{"compound": "Sr₂CuF₆ (strontium copper fluoride)", "space_group": "No. 64", "system": "(100) surface plane", "method": "r2SCAN+rVV10", "surface electron affinity (semilocal DFT) [eV]": 5.32, "surface ionisation potential from a semi-local functional [eV]": 7.89}
{"compound": "MgAl2GeN4", "space_group": "Pmn21", "system": "(010) surface", "method": "r2SCAN+rVV10", "remark": "about 0.4 eV less on a face of like energy", "surface electron affinity (semilocal DFT) [eV]": 1.81, "surface ionisation potential from a semi-local functional [eV]": 5.88}
{"compound": "AgZn₃GaS₅ (silver zinc gallium sulfide)", "space_group": "No. 1", "system": "(021) surface plane", "method": "r2SCAN+rVV10", "remark": "a learned potential puts a cut that couldn't be used 0.08 J/m² lower", "surface electron affinity (semilocal DFT) [eV]": 4.01, "surface ionisation potential from a semi-local functional [eV]": 6.19}
{"compound": "CdC2S2O6F6", "space_group": "R-3", "system": "(0001) surface", "method": "r2SCAN+rVV10", "surface electron affinity (semilocal DFT) [eV]": 2.12, "surface ionisation potential from a semi-local functional [eV]": 8.00}